Simulation summary

| Compound | Symmetry | Case | Theory | Remark | Result |
|---|---|---|---|---|---|
| Cu2CdSiS2Se2 | Fmm2 | Cl_Se, 1 out of 8 | r2SCAN | - | energy of substitution 1.25 eV |
| Ba2Ca2Zn | I4/mmm | - | r2SCAN | - | plasma energy ħω_p 2.90 eV; root-mean-square Fermi velocity 4.30 ×10⁵ m/s; product of electrical resistivity ρ and carrier mean free path λ 26.5 ×10⁻¹⁶ Ω m²; smallest principal plasma frequency 2.00 eV; maximum plasma frequency 3.26 eV; electrical resistivity times electron mean free path (ρ·λ) for transport along the best axis 21.0 ×10⁻¹⁶ Ω m² |
| FeIr3 | P4/mmm | - | PBEsol | - | average DOS within approximately ±0.4 eV of the Fermi level 1.086 states/eV per atom; max. atomic spin moment ms 2.262 μB |
| Hf3ZrCo4 | R-3m | neutral Vac_Hf (site 2 of 2), 32-atom host supercell | PBEsol | - | average DOS within approximately ±0.4 eV of the Fermi level 0.869 states/eV per atom; spin polarization near EF -0.82 %; total magnetization of the cell 5.8 μB; max. atomic spin moment ms 0.756 μB |
| ZnAu2O4 | I4_1/amd | - | r2SCAN | - | volume per atom 14.2 Å³ per atom |
| LiInMo3O8 | P3m1 | Tm_In, growth conditions giving the lowest defect formation energy | r2SCAN with HSE06 band edges | Its formation energy is below zero at every Fermi level, so either the crystal takes up this defect in bulk, or a competing phase that would limit it isn't listed | defect formation energy E^f for a mid-gap Fermi level -0.39 eV |
| Tm2MoO6 | C2/c | - | HSE06 | - | largest principal value of the lattice thermal conductivity tensor at 300 K (HSE06, phonon BTE) 3.02 W/mK |
| Ag2AuZn | P4/mmm | - | r2SCAN | - | real part of the relative permittivity at 633 nm -15; imaginary part of the dielectric function at 633 nm 6.2 |
| Ge0.371Zn0.629Te | F-43m | random alloy | r2SCAN+rVV10 | The cell didn't keep the structure that is given, since its atoms moved up to 1.1 Å from their sites and it was strained by 12%, so its values are those of a distorted form | mean Zn–Te bond distance in the given structure 2.65 Å; mean Ge–Te bond distance in the given structure 2.89 Å |
| gadolinium scandate (GdScO3) | Pnma | uniaxial ε_[100] = +3%, ε⊥ = 0 | r2SCAN | - | lowest zone-centre optic mode frequency (negative when imaginary) 79.49 cm-1 |
| C24H30Cl2N2O6 | P-1 | - | r2SCAN+rVV10 | - | unsigned quadrupole coupling constant (QCC) of Cl 68.6 MHz; highest NQR transition frequency for Cl 34.4 MHz |
| Sr2Pb2DyCu3O8 | P4/mmm | - | HSE06 | 4f levels left out | calculated smallest direct band-gap energy Eg,dir 2.21 eV |
| PbIr2S6 | P-31m | - | PBEsol | - | elastic stiffness constant C33 72.57 GPa; elastic stiffness constant C44 22.50 GPa; νH 0.361; longitudinal acoustic velocity (polycrystalline average) 3.909 km s⁻¹; polycrystalline shear wave velocity 1.821 km s⁻¹; Debye temperature (elastic) 224.7 K |
| Y2AgAuO4 | P-6m2 | - | r2SCAN | - | highest electromechanical coupling k² in the thickness-shear mode 0.1 %; highest e31,f under substrate clamping 0.09 C/m²; maximum energy harvesting figure of merit 0.09 GPa |
| NaPb2IO6 | P2_1/c | - | r2SCAN | - | ν of the strongest IR band 387 cm-1; intensity of the strongest IR band 771 km/mol; total IR intensity 6454 km/mol; maximum polar-mode LO frequency ωLO 706 cm-1 |
| SrLa7Cu3ZnO16 | P1 | - | r2SCAN | - | net magnetization 0.00 μ_B/atom |
| Mg5Ag6Ge | Immm | - | r2SCAN | - | bare conduction-electron plasma energy Ep 6.11 eV; smallest principal value of unscreened ħω_p 5.72 eV; lowest plasmon frequency 9.07 eV; Q_LSP (−ε′/ε″) at 633 nm 0.94; solar absorptance of an opaque sample 24 %; daylight transmittance of a 10 nm film 22 % |
| Pt4Cd3Al | I4/mmm | - | r2SCAN | doubtful | νH 0.342; longitudinal acoustic velocity (polycrystalline average) 4.135 km s⁻¹ |
| CaNiSb2 (100) | P4/nmm | 8.6 Å thin film | r2SCAN | - | mean nearest-neighbour distance 2.695 Å; separation of the film's two opposite outermost atomic planes 7.414 Å; minimum interatomic distance 2.463 Å |
| HfMoFe5Al3 | C2/m | - | r2SCAN | - | net magnetization 0.00 μ_B/atom |
| NaPbNpBr6 | P-31c | - | r2SCAN+rVV10 | - | net magnetization 0.44 μ_B/atom |
| PbSn2Se3 | P-3m1 | - | PET-OMat-S (machine-learned potential) | - | volume per atom 28.5 Å³ per atom |
| Ca5V3O13 | P63/m | - | r2SCAN | - | conduction-band density-of-states effective mass 9.5 m0; Nc at 300 K 7.3e+20 cm⁻³; ΔE to next CB (same spin) 2.30 eV; hole effective mass mp* 10 m0; m*_DOS,h 13 m0; valence band effective density of states Nv at 300 K 1.2e+21 cm⁻³ |
| TiGeO4 | P21/c | Ge on Ti's site | r2SCAN with HSE06 band edges | Its formation energy is below zero at every Fermi level, so either the crystal takes up this defect in bulk, or a competing phase that would limit it isn't listed | ε(+/0) − Ev 0.12 eV; Ec − ε(+/0) 3.11 eV |
| V2NiBe2Si | Cmcm | - | r2SCAN | - | max. atomic moment 0.89 μB; magnetic polarization J 0.00 T; absolute spin polarisation at the Fermi level 0.00 %; FM stabilisation energy against the most favourable competing order -12 meV per magnetic atom |
| IrNb4Se10 | P-1 | - | r2SCAN+rVV10 | - | average Bader volume of Ir 17.1 Å³; average Bader volume of Nb 13.5 Å³; average Bader volume of Se 26.8 Å³ |
| LaFe2C2 | I4/mmm | biaxial ε∥ = +3%, (001) plane | MS1 | - | average DOS within approximately ±0.2 eV of the Fermi level 0.501 states/eV per atom; E_strain 14.26 meV/atom; direction-averaged in-plane stress σip (positive for tension) 7.203 GPa |
| Ti4CuAg | P4/mmm | - | HSE06 | - | volume per atom 16.2 Å³ per atom |
| Li2MgZnCl6 | R3 | - | r2SCAN | - | conduction-band density-of-states effective mass 0.61 m0; Nc at 300 K 1.2e+19 cm⁻³; energy separation to the next conduction band 2.64 eV; hole effective mass mp* 3.1 m0; m*_DOS,h 7.9 m0; valence band effective density of states Nv at 300 K 5.6e+20 cm⁻³ |
| La2MgPtO6 | P21/c | - | r2SCAN | - | wavenumber of the most intense Raman band 675 cm-1; area percentage of the strongest Raman peak 26; absolute Raman scattering efficiency of the strongest line 410 ×10⁻⁹ per cm per sr; Raman scattering efficiency dS/dΩ summed over all modes 1600 ×10⁻⁹ per cm per sr; average high-frequency dielectric constant ε∞ 5.03 |
| antimony tritelluride (Sb2Te3) | C2/m | - | r2SCAN+SOC | The undoped crystal's own electrons and holes change the coefficient by 10 μV/K or more up to 10¹⁹ per cm³ at 600 K and up to 10²⁰ at 900 K, and the second set's often at heavier doping and lower temperature too. Those values, of which some even have their sign reversed, hang on the gap, and on giving electrons and holes the same relaxation time. r2SCAN usually makes a gap too narrow. HSE06 gives these bands a gap of 0.38 eV | number density of carriers of each sign without doping at 300 K 5.3e+16 cm⁻³; number density of carriers of each sign without doping at 600 K 2.7e+18 cm⁻³; number density of carriers of each sign without doping at 900 K 1.6e+19 cm⁻³ |
| V4O7F5 | P1 | - | r2SCAN+U | - | electron band mass 2.90 m0 |